According to r²SCAN, Ca$_{2}$Rh$_{4}$PtB$_{4}$ [Fmmm] has a C$_{44}$ of 83.4 GPa, a C$_{55}$ of 90.1 GPa and a C$_{66}$ of 72.9 GPa. At the r²SCAN level, CoRh$_{2}$Ir$_{9}$ [P4/mmm] shows a C$_{11}$ of 557 GPa, a C$_{12}$ of 237 GPa, a C$_{13}$ of 234 GPa, a C$_{33}$ of 556 GPa, a C$_{44}$ of 246 GPa and a C$_{66}$ of 247 GPa. At the r2SCAN+rVV10 level, RbSn2Br5 [I4/mcm] shows a C$_{11}$ of 29.6 GPa, a C$_{12}$ of 13.7 GPa, a C$_{13}$ of 9.0 GPa, a C$_{33}$ of 22.4 GPa, a C$_{44}$ of 10.6 GPa and a C$_{66}$ of 15.3 GPa. According to r²SCAN, double perovskite Sr$_{2}$InIrO$_{6}$ has a C$_{44}$ of 64.7 GPa, a C$_{55}$ of 64.9 GPa, a C$_{66}$ of 72.2 GPa, a C$_{15}$ of -7.0 GPa, a C$_{25}$ of 2.6 GPa and a C$_{35}$ of 3.1 GPa. At the r²SCAN level, Sr2Ga3Ge [Fmmm] shows a C$_{11}$ of 142 GPa, a C$_{12}$ of 11.1 GPa, a C$_{13}$ of 28.5 GPa, a C$_{22}$ of 89.2 GPa, a C$_{23}$ of 11.8 GPa and a C$_{33}$ of 143 GPa. According to r²SCAN, Co4Ni3 [P63/m] has a C$_{11}$ of 360 GPa, a C$_{12}$ of 167 GPa, a C$_{13}$ of 136 GPa, a C$_{33}$ of 418 GPa and a C$_{44}$ of 90.6 GPa. According to r2SCAN+rVV10, Y$_{4}$BTe$_{3}$ [Cmmm] has a C$_{44}$ of 35.3 GPa, a C$_{55}$ of 67.6 GPa and a C$_{66}$ of 36.6 GPa. According to r²SCAN, Ag$_{5}$MgS$_{4}$ [Immm] (remark: elastically unstable) has a C$_{44}$ of 24.1 GPa, a C$_{55}$ of 12.5 GPa and a C$_{66}$ of -19.9 GPa. According to r²SCAN, Y2ScRh5B2 [P4/mbm] has a C$_{11}$ of 271 GPa, a C$_{12}$ of 120 GPa, a C$_{13}$ of 114 GPa, a C$_{33}$ of 283 GPa, a C$_{44}$ of 78.7 GPa and a C$_{66}$ of 91.4 GPa. According to r²SCAN, monoclinic NaSbS2 [C2/c] has a C$_{46}$ of -0.4 GPa. At the r²SCAN level, Ca$_{2}$MgCu$_{6}$ [P$\bar{3}$m1] shows a C$_{11}$ of 69.8 GPa, a C$_{12}$ of 59.4 GPa, a C$_{13}$ of 60.9 GPa, a C$_{33}$ of 92.8 GPa, a C$_{44}$ of 31.5 GPa and a C$_{14}$ of 9.8 GPa. At the r²SCAN level, Ba$_{3}$Ir$_{4}$Ge$_{16}$ [I4/mmm] shows a C$_{11}$ of 140 GPa, a C$_{12}$ of 73.8 GPa, a C$_{13}$ of 72.5 GPa, a C$_{33}$ of 120 GPa, a C$_{44}$ of 24.0 GPa and a C$_{66}$ of 47.3 GPa. According to r2SCAN+U, Sr$_{4}$Mn$_{2}$O$_{7}$ [P2$_{1}$/c] has a C$_{44}$ of 73.1 GPa, a C$_{55}$ of 62.1 GPa, a C$_{66}$ of 66.4 GPa, a C$_{15}$ of 6.3 GPa, a C$_{25}$ of 0.8 GPa and a C$_{35}$ of 9.8 GPa. At the r²SCAN level, Ni$_{2}$RuAl$_{3}$ [P4/mmm] shows a C$_{11}$ of 285 GPa, a C$_{12}$ of 149 GPa, a C$_{13}$ of 120 GPa, a C$_{33}$ of 343 GPa, a C$_{44}$ of 121 GPa and a C$_{66}$ of 136 GPa. At the r²SCAN level, TiCr$_{6}$P$_{4}$ [P$\bar{6}$m2] shows a C$_{11}$ of 294 GPa, a C$_{12}$ of 92.8 GPa, a C$_{13}$ of 85.7 GPa, a C$_{33}$ of 199 GPa and a C$_{44}$ of 115 GPa. According to r²SCAN, NiPt$_{3}$ [C2/m] has a C$_{46}$ of 15.6 GPa. At the r²SCAN level, SrLaSn [P63/mmc] shows a C$_{11}$ of 68.5 GPa, a C$_{12}$ of 43.8 GPa, a C$_{13}$ of 15.9 GPa, a C$_{33}$ of 71.1 GPa and a C$_{44}$ of 23.1 GPa. At the r²SCAN level, MgSO$_{3}$ [R$\bar{3}$] shows a C$_{15}$ of 2.0 GPa. At the r²SCAN level, Co2Ni4Pd3 [C2/m] shows a C$_{44}$ of 124 GPa, a C$_{55}$ of 101 GPa, a C$_{66}$ of 114 GPa, a C$_{15}$ of -13.4 GPa, a C$_{25}$ of 1.3 GPa and a C$_{35}$ of -1.6 GPa. At the r²SCAN level, SrAu$_{2}$F$_{8}$ [I422] shows a C$_{11}$ of 40.5 GPa, a C$_{12}$ of 25.8 GPa, a C$_{13}$ of 26.3 GPa, a C$_{33}$ of 55.5 GPa, a C$_{44}$ of 15.7 GPa and a C$_{66}$ of 16.8 GPa. At the r2SCAN+rVV10 level, Y$_{2}$Te$_{3}$ [Fddd] shows a C$_{11}$ of 56.8 GPa, a C$_{12}$ of 15.9 GPa, a C$_{13}$ of 25.3 GPa, a C$_{22}$ of 83.5 GPa, a C$_{23}$ of 12.9 GPa and a C$_{33}$ of 71.2 GPa. According to r2SCAN+U, V(BF4)2 [C2/c] has a C$_{44}$ of 3.2 GPa, a C$_{55}$ of 10.4 GPa, a C$_{66}$ of 27.0 GPa, a C$_{15}$ of -2.6 GPa, a C$_{25}$ of -3.3 GPa and a C$_{35}$ of -0.7 GPa. According to r2SCAN+rVV10, LaMgAuTe$_{3}$ [P2$_{1}$/m] has a C$_{44}$ of 22.7 GPa, a C$_{55}$ of 20.7 GPa, a C$_{66}$ of 30.8 GPa, a C$_{15}$ of -7.4 GPa, a C$_{25}$ of -3.0 GPa and a C$_{35}$ of -4.4 GPa. At the r²SCAN level, TiTaB$_{4}$ [P6/mmm] shows a C$_{11}$ of 670 GPa, a C$_{12}$ of 98.9 GPa, a C$_{13}$ of 150 GPa, a C$_{33}$ of 472 GPa and a C$_{44}$ of 260 GPa.